Computed values

At the DFT (r2SCAN) level, CuIr$_{3}$La$_{2}$Ge$_{4}$ [P$\bar{4}$m2, #115] shows an energy above hull (E$_{hull}$) of 45 meV per atom, an energy of cohesion of 5.62 eV per atom, a D(E$_{F}$) of 0.51 per eV per atom, a bare electronic specific heat coefficient γ of 12.0 mJ/(mol K²), a crystallographic density D$_{x}$ of 10.7 g/cm^3 and a formation enthalpy with spin-orbit coupling of -0.752 eV per atom.
According to DFT (r2SCAN), PdLaAs [P6$_{3}$/mmc, #194] has an energy above hull (E$_{hull}$) of 0.0 meV per atom, an energy of cohesion of 5.03 eV per atom, a D(E$_{F}$) of 0.11 per eV per atom, a bare electronic specific heat coefficient γ of 0.81 mJ/(mol K²) and a crystallographic density D$_{x}$ of 7.90 g/cm^3.
According to r2SCAN+rVV10, amorphous Zr71Ta29 oxide (remark: a learned potential made the glass) has a phonon entropy S$_{ph}$ (T = 300 K) of 2.32 k_B per atom and a vibrational zero-point energy of 69.5 meV per atom.
According to DFT (r2SCAN), Cu$_{2}$MgSrGe$_{2}$ [P$\bar{3}$m1, #164] has an energy above hull (E$_{hull}$) of 46 meV per atom, an energy of cohesion of 3.54 eV per atom, a D(E$_{F}$) of 0.40 per eV per atom, a bare electronic specific heat coefficient γ of 5.58 mJ/(mol K²) and a crystallographic density D$_{x}$ of 5.60 g/cm^3.
According to DFT (r2SCAN), ZnIr$_{2}$Ru [P4/mmm, #123] has an energy above hull (E$_{hull}$) of 27 meV per atom, an energy of cohesion of 5.62 eV per atom, a D(E$_{F}$) of 0.63 per eV per atom, a bare electronic specific heat coefficient γ of 5.88 mJ/(mol K²), a crystallographic density D$_{x}$ of 16.55 g/cm^3 and a formation enthalpy with spin-orbit coupling of -0.120 eV per atom.
At the PBEsol+DMFT level, CoRuAl6 [R3m] shows a Sommerfeld parameter γ of 19.768 mJ/(mol K²).
According to PBEsol+DMFT, BiSn$_{4}$Au$_{2}$Ni$_{6}$Sb [P1, #1] has a Sommerfeld parameter γ of 18.69 mJ/(mol K²).
According to DFT (r2SCAN), amorphous Fe60B20P12Co8 (remark: a learned potential made the glass) has a phonon entropy S$_{ph}$ (T = 300 K) of 2.90 k_B per atom and a vibrational zero-point energy of 51.2 meV per atom.